DFT results

compound & space group & case & measured & theory & remark & result \\
\hline
RbKNaBi & F-43m & - & - & hybrid DFT (HSE06) & - & calculated direct band gap 0.547 eV; hole effective mass m$_h$* harmonically averaged over directions 0.179 m_0 \\
Ga$_2$InP$_3$ & #36 & -1.2% isotropic strain within the (100) plane & - & DFT-PBEsol & - & calculated direct band gap 1.115 eV \\
H$_4$KNS$_4$W & #82 & - & - & evGW0@r2SCAN & - & calculated direct band gap 4.233 eV \\
Pt$_3$S$_8$Zr & #164 & in the Hf$_3$ZrS$_8$ lattice & - & r2SCAN+D3(BJ) & - & calculated direct band gap 1.079 eV \\
rhombohedral perovskite AlBiO$_3$ & - & uniaxially strained by +2.4% along [11$\bar{2}$0], zero transverse strain & - & DSH & - & calculated direct band gap 4.938 eV \\
Al5P4Sb & I-4 & -4.5% biaxial strain in the (001) plane, other dimensions held & - & DFT (r2SCAN) & - & calculated direct band gap 1.601 eV \\
trirutile-type lithium hexafluorogermanate & - & (100) slab, 9.2-Å-thick slab & - & HISS & - & calculated direct band gap 6.846 eV \\
Cu$_2$O$_4$ScY & #164 & -2.4% isotropic strain within the (0001) plane & - & DFT (r2SCAN) & - & calculated direct band gap 2.727 eV \\
RbAcTe2 & P63/mmc & - & - & optB86b-vdW & - & calculated direct band gap 2.161 eV \\
Al$_3$As$_2$B$_2$P$_3$ & #160 & +0.75% isotropic strain within the (0001) plane & - & HSEsol & - & calculated direct band gap 1.323 eV; elastic strain energy 1.298 meV atom⁻¹; mean in-plane stress (negative in compression) 1.572 GPa \\
C$_8$H$_5$ClP$_4$ & #2 & - & - & HSE06+D3(BJ) & - & calculated direct band gap 2.060 eV \\
tetragonal platinous sulfide & - & - & optical gap 0.8 eV (tetragonal, B17, polycrystal) & HSE06@PBE & - & calculated direct band gap 1.572 eV \\
rocksaline MgMoN$_2$ & - & +3% isotropic strain within the (0001) plane & - & DFT-PBEsol & - & calculated direct band gap 1.476 eV \\
Ga$_3$In$_5$Se$_4$Te$_4$ & #156 & pressurized to 6 GPa & - & rev-vdW-DF2 & doubtful: the gap is so narrow that the bands may be crossed or inverted & calculated direct band gap 0.198 eV \\
Ba$_2$PbSrTe$_4$ & #10 & - & - & DFT (LDA) & - & calculated direct band gap 2.116 eV \\
CsGaBr3 & C2/m & - & - & hybrid DFT (HSE06) & - & calculated direct band gap 4.036 eV \\
Al$_3$As$_2$GaP$_2$ & #38 & -1.6% isotropic strain within the (010) plane & - & DFT (r2SCAN) & - & calculated direct band gap 1.571 eV \\
Cd$_2$Hg$_2$MgS$_6$Zn & #8 & -2% isotropic strain within the (001) plane & - & hybrid DFT (HSE06) & - & calculated direct band gap 1.835 eV \\
H$_2$HfTe & #166 & - & - & rVV10 & doubtful: the gap is so narrow that the bands may be crossed or inverted & calculated direct band gap 0.499 eV \\
Al$_3$As$_4$In$_3$P$_2$ & #156 & - & - & rMS-RPBEl & - & calculated direct band gap 0.763 eV \\
Ge$_2$SiSn & #115 & pressurized to 2 GPa & - & hybrid DFT (HSE06) & - & calculated direct band gap 0.869 eV \\
AlGa$_2$In$_2$P$_5$ & #119 & in the In$_2$Ga$_2$AlAs$_5$ lattice & - & hybrid DFT (HSE06) & - & calculated direct band gap 1.456 eV \\
NaLiAu2Pb2Te4 & P2 & -2% uniaxial strain along [100] & - & WC & - & calculated direct band gap 1.265 eV \\
I$_3$Rb$_2$Tl & #71 & +0.75% isotropic strain within the (001) plane & - & DFT (LDA) & - & calculated direct band gap 3.098 eV \\